We ran HSE on an iron atom occupying a molybdenum lattice site in 2H-MoS2 and found that its transition level above valence band (0/-1) is 0.64 eV and its transition level below conduction band (0/-1) is 0.81 eV.
When the oxygen vacancy in amorphous Te33.33O66.67 (mean across sites) is calculated with r²SCAN (remark: the same calculation in HSE06 failed its lab check; a learned potential made the glass), the transition level above valence band (+2/-2) is 1.79 eV.
When a europium atom occupying a calcium lattice site in Ca(SCN)2 (#15) is calculated with r2SCAN with HSE06 band edges, the transition level above valence band (+1/0) is 1.14 eV and the transition level below conduction band (+1/0) is 3.46 eV.
We ran HSE on gold at a substitutional site adjacent to selenium at a substitutional site in Si and found that its transition level above valence band (+2/+1) is 0.01 eV, its transition level below conduction band (+2/+1) is 1.13 eV, its transition level above valence band (+1/0) is 0.52 eV, its transition level below conduction band (+1/0) is 0.62 eV, its transition level above valence band (0/-1) is 0.96 eV and its transition level below conduction band (0/-1) is 0.18 eV.
We ran r2SCAN with HSE06 band edges on a magnesium-on-titanium antisite defect in LiNbO3-type MgTiO3 and found that its transition level above valence band (-1/-2) is 1.48 eV and its transition level below conduction band (-1/-2) is 3.63 eV.
When a copper-on-scandium antisite defect in SrCuScS3 (#63) is calculated with HSE (remark: further charges may be stable), the transition level above valence band (-1/-2) is 0.66 eV and the transition level below conduction band (-1/-2) is 1.23 eV.
When hydrogen at an interstitial site in half-Heusler HfCoSb is calculated with r2SCAN with HSE06 band edges, the transition level above valence band (+1/-1) is 1.20 eV and the transition level below conduction band (+1/-1) is 0.28 eV.
When a carbon atom occupying an oxygen lattice site in Ge2ON2 (#36) is calculated with HSE (remark: further charges may be stable), the transition level above valence band (0/-1) is 3.78 eV and the transition level below conduction band (0/-1) is 0.65 eV.
When N vacancy in CaSiN2 (Pbca) (site 8c at 0.2 0.57 0.41) is calculated with DD-RSH-CAM (remark: further charges may be stable), the transition level above valence band (+3/+1) is 1.83 eV, the transition level below conduction band (+3/+1) is 3.63 eV, the transition level above valence band (+1/0) is 4.03 eV, the transition level below conduction band (+1/0) is 1.42 eV, the transition level above valence band (0/-1) is 4.04 eV and the transition level below conduction band (0/-1) is 1.42 eV.
When a barium atom occupying a cesium lattice site in cubic CsK2Sb is calculated with HSE (remark: further charges may be stable), the transition level above valence band (+1/0) is 1.76 eV and the transition level below conduction band (+1/0) is 0.01 eV.
We ran r2SCAN with HSE06 band edges on the tantalum vacancy in wolframite-type InTaO4 (remark: further charges may be stable) and found that its transition level above valence band (0/-1) is 2.03 eV and its transition level below conduction band (0/-1) is 3.27 eV.
When interstitial copper in chalcopyrite-type CuPN2 is calculated with r2SCAN with HSE06 band edges (remark: further charges may be stable), the transition level above valence band (+1/-1) is 3.16 eV and the transition level below conduction band (+1/-1) is 0.13 eV.
We ran HSE on interstitial germanium in scheelite-type ZrGeO4 (remark: further charges may be stable) and found that its transition level above valence band (+4/+2) is 3.68 eV, its transition level below conduction band (+4/+2) is 2.09 eV, its transition level above valence band (+2/0) is 4.00 eV and its transition level below conduction band (+2/0) is 1.78 eV.
When a nickel atom occupying a magnesium lattice site in ordered Mg0.5Zn0.5Se (#33) is calculated with HSE, the transition level above valence band (0/-1) is 2.21 eV and the transition level below conduction band (0/-1) is 0.91 eV.
When a magnesium atom occupying a hafnium lattice site adjacent to a sulfur atom occupying an oxygen lattice site in m-HfO2 is calculated with PBE0, the transition level above valence band (+2/0) is 2.92 eV and the transition level above valence band (0/-2) is 2.98 eV.
We ran HSE on a chlorine atom occupying an oxygen lattice site in α-MgSO4 (8g (0.23, 0.46, 0.25)) and found that its transition level above valence band (+1/-1) is 3.89 eV and its transition level below conduction band (+1/-1) is 3.90 eV.
We ran r2SCAN+rVV10 with HSE06 band edges on Te vacancy in Mg3HgTe4 (P-43m) (remark: further charges may be stable) and found that its transition level above valence band (+2/0) is 0.91 eV and its transition level below conduction band (+2/0) is 1.07 eV.
When La on Ca's site in Li2CaGeO4 (I-42m) is calculated with DD-RSH-CAM, the transition level above valence band (+1/-1) is 6.84 eV and the transition level below conduction band (+1/-1) is 1.35 eV.
We ran PBE0 on a zinc atom occupying a gallium lattice site adjacent to hydrogen at an interstitial site in β-Ga2O3 and found that its transition level above valence band (+1/0) is 1.04 eV.
We ran HSE on a fluorine atom occupying a sulfur lattice site in lapieite (CuNiSbS3) (4a (0.21, 0.13, 0.91)) and found that its transition level above valence band (+1/0) is 0.41 eV and its transition level below conduction band (+1/0) is 1.01 eV.
We ran HSE on a nitrogen atom occupying an oxygen site in amorphous Sn33.33O66.67 (mean across sites) (remark: this method failed its lab check; a learned potential made the glass) and found that its transition level above valence band (+1/0) is 2.12 eV, its transition level below conduction band (+1/0) is 0.19 eV, its transition level above valence band (0/-1) is 1.88 eV, its transition level below conduction band (0/-1) is 0.42 eV, its transition level above valence band (+1/-1) is 2.00 eV and its transition level below conduction band (+1/-1) is 0.31 eV.
When an aluminum atom occupying a beryllium lattice site in Ag2BeSnSe4 (#82) is calculated with HSE, the transition level above valence band (+1/0) is 1.42 eV and the transition level below conduction band (+1/0) is 0.02 eV.
We ran r2SCAN with HSE06 band edges on a rhodium-on-tantalum antisite defect in Sr4RhTaO8 (#65) and found that its transition level above valence band (-2/-3) is 3.09 eV and its transition level below conduction band (-2/-3) is 0.41 eV.
We ran DD-RSH-CAM on Zn on Si's site in 3C-SiC (F-43m) and found that its transition level above valence band (+1/0) is 0.54 eV, its transition level below conduction band (+1/0) is 1.92 eV, its transition level above valence band (0/-1) is 1.02 eV, its transition level below conduction band (0/-1) is 1.44 eV, its transition level above valence band (-1/-2) is 1.57 eV and its transition level below conduction band (-1/-2) is 0.88 eV.